Computed values

formula, space group, method, bulk modulus B_0 [GPa]
LaMg6Ga2, P4/mmm, DFT (r2SCAN), 49